DFT results

When PtBi2 in Pnnm is calculated with DFT (r2SCAN), the magnetic moment is 0.00 μB/atom.
We ran DFT-PBE on CeRu2Ag in P4/mmm and found that its magnetic moment is 0.00 μB/atom.